First-principles data

DFT (r2SCAN) run on La₃V₆Ge₅ in P2/m finished: calculated energy gap = 0.0 eV
r2SCAN+rVV10 run on NaPuSn2Br8 in P-1 finished: hull distance = 47 meV atom⁻¹, atomization energy per atom = 3.28 eV per atom, ρ = 4.70 g/cc, formation enthalpy with spin-orbit coupling = -1.296 eV per atom
DFT (r2SCAN) run on PbLu₂S₄ in Pnma finished: Pb 6s orbital occupancy per atom = 1.9, DOS-weighted average of E − E_VBM over occupied Pb 6s states = -6.71 eV, Pb 6p orbital occupancy per atom = 1.4, Lu 5d orbital occupancy per atom = 1.8, Lu 4f orbital occupancy per atom = 14, DOS-weighted average of E − E_VBM over occupied Lu 4f states = -3.79 eV
r2SCAN+rVV10 run on TlCuSbSe₃ in P2₁/m finished: Fermi-level DOS projected onto Tl 6s orbitals (per eV per Tl atom) = 0.078, Fermi-level DOS projected onto Tl 6p orbitals (per eV per Tl atom) = 0.091, Fermi-level DOS projected onto Cu 3d orbitals (per eV per Cu atom) = 0.34, Fermi-level DOS projected onto Sb 5s orbitals (per eV per Sb atom) = 0.28, Fermi-level DOS projected onto Sb 5p orbitals (per eV per Sb atom) = 0.044, Fermi-level DOS projected onto Se 4p orbitals (per eV per Se atom) = 0.50
DFT (PBEsol) run on β2-Na₂UF₆ finished: net spin moment = 0.2 μB per atom
DFT (r2SCAN) run on RbTcF₆ in Fm-3m, (110)-plane biaxial strain: +3%, cell clamped out of plane (remark: without LO-TO splitting) finished: top zone-centre optical mode = 661 cm-1
DFT (r2SCAN) run on Ta₅As₄ in I4/m finished: real relative permittivity (n² − k²) at 633 nm = 2.1, ε″(633 nm) = 18
r2SCAN+rVV10 run on AsSeS glass (atomic ratio As:Se:S = 12:31:57) (remark: a learned potential made the glass) finished: mass density = 3.003 g/cc, E = 9.911 GPa, mean coordination = 2.110, mean bond distance = 2.220 Å, energy of formation ΔE_f = 0.063 eV per atom